## HfRhNiCu (space group Pmmm), under biaxial strain of +1.6% in the (001) plane
HSE06 results
density of states within about 0.2 eV of the Fermi level: 0.223 states/eV per atom
mean Fermi velocity: 3.627 10⁵ m/s
mean in-plane stress, positive in tension: 4.390 GPa

## TaSiBi (space group P4/nmm)
PBEsol results
remark: doubtful
density of states within about 0.2 eV of the Fermi level: 0.284 states/eV per atom

## Ni2AgGa2 (space group P-3m1), lattice parameters set to Pt2AgGa2 values
PBEsol results
density of states within about 0.2 eV of the Fermi level: 0.559 states/eV per atom

## WAlO4 (space group Cmmm)
PBEsol results
density of states within about 0.2 eV of the Fermi level: 0.205 states/eV per atom
shear modulus (Hill average): 143.8 GPa
Young's modulus (Hill average): 363.0 GPa
Poisson's ratio (Hill average): 0.262
longitudinal speed of sound in a polycrystal: 7.635 km/s
transverse speed of sound in a polycrystal: 4.336 km/s

## BaLaPd2P2 (space group P-3m1), -3.6% biaxial strain in the (0001) plane
SG4 results
density of states within about 0.2 eV of the Fermi level: 0.305 states/eV per atom
energy relative to the unstrained cell: 42.04 meV/atom
mean in-plane stress, positive in tension: -8.732 GPa

## B4N2PAs (space group P3m1), sheared by +0.75% between the [11-20] and [0001] axes
MS-B86bl results
density of states within about 0.2 eV of the Fermi level: 0.051 states/eV per atom
energy relative to the unstrained cell: 0.264 meV/atom
shear stress: 1.107 GPa

## Mg3Y4Ga (space group P4/mmm)
r2SCAN-L results
density of states within about 0.2 eV of the Fermi level: 0.937 states/eV per atom

## CaCu (space group Cmcm), lattice parameters set to CaAu values
WC results
density of states within about 0.2 eV of the Fermi level: 0.542 states/eV per atom
mean Fermi velocity: 5.602 10⁵ m/s